Calculated properties

Crystal, Symmetry, System, Functional, Remark, Result
monoclinic Au2SeS, Cm, -, r2SCAN+rVV10, -, ratio of bulk modulus to shear modulus 2.67; compressional wave velocity 2.32 km/s; shear wave velocity 1.16 km/s; mean sound speed 1.30 km/s; Debye temperature 137 K; minimal lattice thermal conductivity (k_min) 0.32 W m-1 K-1
TiMnFe4, P3m1, "double counting: fixed, bands: pbesol, kelvin: 600", "PBEsol+DMFT at 600 K with a fixed double counting, paramagnetic", -, charge gap of the paramagnetic DMFT solution 0.0 eV; maximum single-axis long-lived local moment of the paramagnetic phase from DMFT 3.13 μ_B; largest instantaneous local magnetic moment along one axis from DMFT 3.40 μ_B
Hf3MoB4, Pm, -, r²SCAN, -, avg. Im ε_inter for λ from 800 to 2500 nm 25
YBiTe3, R3m, -, r2SCAN and r2SCAN+rVV10, -, high-frequency dielectric constant ε_∞ 13.2; ionic dielectric constant 17.5; refractive index (RI) 3.63; birefringence magnitude 0.519; reflectivity below the band gap 0.323; electronic contribution to the polarizability 33.1 Å³ per formula unit
orthorhombic BaTa3O8, Cmmm, -, r²SCAN, -, lowest plasma energy E_p over electric-field directions 0.93 eV; ratio of the second-largest to the largest principal plasma energy 0.39; planar-surface α_s 67 %; luminous transmittance in daylight (10 nm film) 97 %; −ε_1/ε_2 at 633 nm 0.00; R at 633 nm 6 %
orthorhombic Zr6In5Al, Immm, -, r²SCAN, -, reflectance dip wavelength 510 nm; dip reflectivity R_dip 44 %
amorphous Ta87Si13 oxide, -, -, r²SCAN, a learned potential made the glass, low-frequency dielectric constant 16.460
Tb7RhI12, R-3, -, r2SCAN+rVV10, -, electron DOS effective mass 5.1 mₑ; N_c at 300 K 2.9e+20 per cm³; splitting between the lowest and second-lowest conduction bands 0.25 eV; valence-band hole effective mass 2.0 mₑ; DOS effective mass m*_DOS (holes) 5.7 mₑ; N_v at 300 K 3.5e+20 per cm³
monoclinic HgZn2Se3 (33-1), Cc, "Se termination above HgZn2Se2, from the bulk band edges", r2SCAN+rVV10, -, surface ionization energy 5.75 eV
Ba3ZnRu2O9, P63/mmc, -, r²SCAN, "With all its spins parallel, the crystal lies 259 meV per spin above this order in r2SCAN, which is far more than in the model. So its spins don't follow the model, and none of these values can be relied on", Néel point 105 K; mean-field transition temperature T_MF 271 K; Curie–Weiss θ -353 K; energy width of the spin-wave spectrum 60 meV; spin-wave velocity along the fastest direction 32 km/s; lowest spin-wave speed c_min 7.2 km/s
MnFe, Pmmn, -, r²SCAN, -, number of 3d electrons per manganese atom in filled states 5.7; DOS-weighted average of E − E_F over occupied Mn 3d states -3.23 eV; number of 3d electrons per iron atom in filled states 6.7; DOS-weighted average of E − E_F over occupied Fe 3d states -2.80 eV
monoclinic Ag6TeSe2, C2/c, -, r²SCAN, -, avg. Bader charge (Ag) 0.26 e; avg. Bader charge (Te) -0.38 e; avg. Bader charge (Se) -0.59 e
BaSiO3, P-1, -, r²SCAN, -, ratio of bulk modulus to shear modulus 2.65; compressional wave velocity 4.77 km/s; shear wave velocity 2.39 km/s; mean sound speed 2.68 km/s; Debye temperature 315 K; minimal lattice thermal conductivity (k_min) 0.83 W m-1 K-1
cubic Ti2Co6B, Fm-3m, -, r²SCAN, -, R at 589 nm 63.71 %; 589 nm refractive index 4.886; extinction coefficient at 589 nm 4.383; 193 nm refractive index 1.264; extinction coefficient at 193 nm 2.058
4H-SiC, P63mc, "Ru on C's site, site 2a at 0 0 0.19", r2SCAN with HSE06 band edges, -, ZPL of the conduction-band-to-defect transition (initial charge state +1) 2.30 eV; luminescence band width at 300 K for capture of an electron by the defect with charge +1 0.58 eV
wurtzite CdS, P63mc, "Ni substituting for Cd, 1 in 18", r²SCAN, -, net magnetic moment of the simulation cell (spin only) 2 μ_B; largest single-site spin moment (m_max) 1.416 μ_B
tetragonal Ba2YNbO6 (barium yttrium niobate), I4/m, -, r²SCAN, -, percent change in lattice parameter a per 1% change in volume 0.36; linear strain along c (%) per 1% increase in volume 0.28
Mg3TeO6, R3, "Te on Mg's site, site 3a at 0 0 0.21", HSE06, -, transition level ε(0/+2) measured from the VBM 3.72 eV; transition level ε(0/+2) measured down from the CBM 1.31 eV
tetragonal CaPt2Au4, I4/mmm, -, r²SCAN, -, first-neighbor distance r(Pt–Pt) 2.73 Å; first-neighbor distance r(Au–Au) 2.79 Å; shortest Ca–Au bond length 2.90 Å
orthorhombic Y4Ni3Zn, Pmm2, -, "r2SCAN+DMFT at 600 K with a fixed double counting, paramagnetic", -, charge gap of the paramagnetic DMFT solution 0.0 eV; correlation-induced mass enhancement calculated with DMFT 1.05; Sommerfeld coefficient γ per formula unit from DMFT 12.7 mJ/(mol K²); largest instantaneous local magnetic moment along one axis from DMFT 0.97 μ_B; maximum single-axis long-lived local moment of the paramagnetic phase from DMFT 0.04 μ_B
orthorhombic SnGe, Pmna, -, BLYP, -, D(E) averaged from about 0.2 eV below to about 0.2 eV above E_F 0.097 states/eV per atom
monoclinic Sb3Te2Se2, C2/m, -, r2SCAN+rVV10, -, bulk modulus 34 GPa
monoclinic Ba3Al2Ge4, C2/m, -, r²SCAN, -, aluminum electric field gradient (V_zz) 0.89 ×10²¹ V/m²; quadrupole asymmetry parameter for aluminum 0.48; magnitude of C_Q(Al) 3.16 MHz; highest pure quadrupole resonance frequency of aluminum 0.910 MHz
YBiO3, Pnma, "N on O's site, site 8d at 0.18 0.57 0.66, in the growth that favours it most", r2SCAN with HSE06 band edges, -, ΔH_f (E_F = E_VBM + E_g/2) 2.65 eV
CaHfGeO5, C2/c, +3% biaxial strain in the (001) plane, PBEsol, -, softest optical mode frequency at q = 0 (negative if unstable) 41.76 cm-1; one-third of the trace of the high-frequency dielectric tensor 3.826; static refractive index n(0) averaged over directions 1.956
Sr5MgO6, C2/m, -, MACE-MPA-0 (machine-learned potential), -, enthalpy of formation -2.74 eV per atom
tetragonal U2RhC2, I4/mmm, -, r²SCAN, -, highest lattice vibrational frequency 598 cm-1; first moment of the normalized phonon density of states 240 cm-1; equivalent Debye temperature for the first phonon frequency moment 461 K; largest phonon DOS gap 172 cm-1; ZPE 44.7 meV/atom; specific isochoric heat capacity c_v at T = 298 K 0.179 J/(g K)
Y2CoNiSi4, Amm2, -, r²SCAN, -, "ε″ (interband, 0.5 eV) 43; ε″ (interband, 0.75 eV) 31; ε″ (interband, 1 eV) 20; ε″ (interband, 1.25 eV) 15; ε″ (interband, 1.5 eV) 13; ε″ (interband, 2 eV) 15"
hexagonal CuAl, P6/mmm, -, r²SCAN, -, "ε″ (interband, 0.5 eV) 29; ε″ (interband, 0.75 eV) 34; ε″ (interband, 1 eV) 44; ε″ (interband, 1.25 eV) 29; ε″ (interband, 1.5 eV) 24; ε″ (interband, 2 eV) 12"
hexagonal Li2RhIr, P-6m2, -, r2SCAN+rVV10, the magnetic order is undecided, largest local moment 0.33 μ_B; μ_0M 0.06 T; absolute value of the spin polarization at E_F 18 %; energy of the lowest non-ferromagnetic order relative to the ferromagnetic state 0.0 meV per magnetic atom
monoclinic In2ZnSnN4, Pm, -, HSE06, -, calculated smallest valence-to-conduction band gap at the same k-point 0.609 eV
orthorhombic GeAsSe, Pnna, N substituting for Se (N_Se), r2SCAN+rVV10 with HSE06 band edges, -, luminescence band width at 300 K for capture of an electron by the defect with charge 0 0.30 eV